Simulation summary

* Th2N2Te (space group I4/mmm): r2SCAN+SOC intrinsic carrier concentration ni at T = 900 K 3.6e+15 cm^-3
* barium trisulfide (BaS3) (space group P21212, no. 18), S vacancy, site 4c at 0.19 0.21 0.59: r2SCAN+rVV10 with HSE06 band edges (remark: The perfect crystal gains by a distortion that a defect or a carrier set off in another calculation, so it is probably unstable at 0 K, and these numbers are for the undistorted form) ZPL energy for hole capture by the -2 charge state 1.20 eV, relaxation energy E_rel (hole capture, initial charge -2) 0.46 eV, mean phonon energy ħω for hole capture at q = -2 25 meV, classical energy barrier for hole capture by multiphonon emission at charge -2 0.29 eV, luminescence band maximum for radiative capture of a hole by the defect with charge -2 0.73 eV, PL FWHM (300 K, hole capture, initial charge -2) 0.38 eV